Calculated properties

Task: estimate the r²SCAN shifted to the HSE06 gap result for Pu₃NpK₄O₈ (R3̄m).
Answer: refractive index at long wavelengths 2.16, electronic permittivity 4.68, refractive index at 589 nm 2.63, birefringence at long wavelengths 0.334, birefringence at 589 nm 0.839 and onset of direct absorption at 1 per μm 2.01 eV

Task: estimate the HSE06 hybrid DFT result for InSc₃S₆ (I4₁/amd).
Answer: calculated band gap with spin-orbit coupling 1.84 eV, density 3.19 g/cm³ and energy above competing phases 6 meV/atom

Task: estimate the r²SCAN+rVV10 result for GdHIBr (P6₃mc).
Answer: energy above hull 5 meV/atom, cohesive energy 3.95 eV/atom, density 6.11 g/cm³ and formation energy with spin-orbit coupling -1.550 eV/atom

Task: estimate the r2SCAN meta-GGA result for TcV₂ (P3̄m1).
Answer: mean energy of a set of vacancies 3.17 eV

Task: estimate the r²SCAN+rVV10 result for Mn2Sc2S5 (Cm).
Answer: calculated least direct gap 1.24 eV

Task: estimate the r2SCAN meta-GGA result for ZrPuCa₂N₄ (P2/m).
Answer: formation energy -1.6 eV/atom

Q: What does r2SCAN meta-GGA give for La2AgIn (Fm-3m)?
A: The states at the Fermi level is 0.83 per eV per atom.

Task: estimate the HSE06 hybrid DFT result for SF₇B (I222).
Answer: calculated least direct gap 7.94 eV

Task: estimate the r2SCAN meta-GGA result for Ba2Rh12Si7 (P-6).
Answer: volume 16 Å³/atom

Task: estimate the r2SCAN meta-GGA result for Ir₂RhSr₂ (Immm).
Answer: mean Bader basin volume (Sr) 18.6 Å³, mean Bader basin volume (Rh) 24.4 Å³ and mean Bader basin volume (Ir) 25.8 Å³

Task: estimate the DFT (PBEsol) result for Fe₂VNb (P4/mmm).
Answer: magnetic moment 0.1 μB/atom

Q: What does HSEsol give for Pt₃Cu₂La (Cmmm)?
A: The volume is 17 Å³/atom.

Q: What does r²SCAN + SOC give for holes in CaScO₄B (Pnma)?
A: The Seebeck coefficient at 600 K (doping 1e+18 per cm³) is 731 μV/K, the Seebeck coefficient at 600 K (doping 1e+19 per cm³) is 533 μV/K, the Seebeck coefficient at 600 K (doping 1e+20 per cm³) is 336 μV/K and the Seebeck coefficient at 600 K (doping 1e+21 per cm³) is 148 μV/K.

Q: What does r²SCAN+rVV10 give for ZnBr₂·2H₂O (Immm)?
A: The energy above hull is 1 meV/atom, the cohesive energy is 3.24 eV/atom and the density is 3.20 g/cm³.

Q: What does r2SCAN meta-GGA give for Ag₄Mg₄Sr₃ (Immm)?
A: The volume is 26 Å³/atom.

Q: What does HSE06 + SOC give for BaP₂ (P2₁/c)?
A: The undoped carriers of each sign (600 K) is 1.4e+15 per cm³ and the undoped carriers of each sign (900 K) is 1.2e+17 per cm³.

Q: What does r²SCAN+rVV10 give for Al₂Co₅Te₃ (P6₃mc) (remark: the magnetic order is undecided)?
A: The largest atomic moment is 2.02 μB, the magnetisation is 0.26 T, the size of the spin polarisation at Fermi level is 9 % and the lead of parallel spins over the best other order is 0.0 meV per magnetic atom.

Q: What does r²SCAN+rVV10 give for a LaS(100)/Ti₅Si₃(101̄0) junction?
A: The work of separation is 2.38 J/m², the shortest distance across is 2.45 Å and the contact potential is -1.61 eV.

Q: What does r²SCAN + SOC give for electron transport in NbRbB₂O₆ (Pmn2₁)?
A: The Seebeck coefficient at 900 K (doping 1e+18 per cm³) is -714 μV/K, the Seebeck coefficient at 900 K (doping 1e+19 per cm³) is -515 μV/K, the Seebeck coefficient at 900 K (doping 1e+20 per cm³) is -320 μV/K and the Seebeck coefficient at 900 K (doping 1e+21 per cm³) is -139 μV/K.

Q: What does DFT (PBEsol) give for Gd2Li2In (P4/mbm)?
A: The magnetic moment is 3.1 μB/atom.

Task: estimate the r²SCAN and HSE06 result for SrRu2O6 (P63/mcm).
Answer: electronic permittivity 6.31, ionic permittivity 11.1, refractive index 2.51, birefringence 0.958, reflectance below the gap 0.185 and electronic polarisability 19.0 Å³ per formula unit

Q: What does r2SCAN meta-GGA give for Cu3ZnF8 (P1)?
A: The bulk modulus is 44 GPa.

Q: What does r2SCAN meta-GGA give for MnW₂B₂ (Immm)?
A: The sizes of spin moments (with spin-orbit coupling, Mn) is 1.98 μB and the net spin moment (with spin-orbit coupling) is 2.03 μB per formula unit.

Q: What does r²SCAN+rVV10 give for InCuI₂Br₂ (P1)?
A: The distance to the next valence band is 0.01 eV.

Q: What does HSE06 hybrid DFT give for RhSr₂H₅ (I4mm)?
A: The calculated band gap is 1.1 eV.

Q: What does r²SCAN+rVV10 give for SnKBr₃ (Pnma)?
A: The bulk modulus is 20 GPa.

Task: estimate the r2SCAN meta-GGA result for Li4InTaO6 (C2).
Answer: formation energy -2.4 eV/atom

Task: estimate the r²SCAN + SOC result for holes in AlNi₂Hf₂Sb (I4̄2d) (remark: The undoped crystal's own electrons and holes change the coefficient by 10 μV/K or more up to 10¹⁹ per cm³ at 600 K and up to 10²⁰ at 900 K, and the second set's often at heavier doping and lower temperature too. Those values, of which some even have their sign reversed, hang on the gap, and on giving electrons and holes the same relaxation time. HSE06 gives these bands a gap of 0.59 eV).
Answer: Seebeck coefficient at 600 K (doping 1e+18 per cm³) 42 μV/K, Seebeck coefficient at 600 K (doping 1e+19 per cm³) 537 μV/K, Seebeck coefficient at 600 K (doping 1e+20 per cm³) 366 μV/K and Seebeck coefficient at 600 K (doping 1e+21 per cm³) 178 μV/K

Task: estimate the r2SCAN meta-GGA result for EuLiPS₄ (I4₁/acd) (300 K).
Answer: cubic forces at classical thermal displacements percent of harmonic 19, four phonon percent of heat carrying phonons scattering 7 and tunnelling percent of conductivity 16

Task: estimate the r2SCAN meta-GGA result for Pr₃SiN₃Se₂ (R3̄) (remark: 4f levels left out).
Answer: energy above hull 0.0 meV/atom and density 5.83 g/cm³
Experimentally, Pr3SiN3Se2 (trigonal) has a density of 6.047 g/cm³ (calculated from X-ray cell).

Q: What does r2SCAN meta-GGA give for MgHfGa6 (P4/mmm)?
A: The colour CIELAB (L*) is 89, the colour CIELAB (a*) is -1, the colour CIELAB (b*) is 3 and the colour CIELAB (C*) is 3.

Task: estimate the r²SCAN+U result for NiBF₅ (P4/n).
Answer: largest atomic moment 1.74 μB, magnetisation 0.00 T and lead of parallel spins over the best other order -26 meV per magnetic atom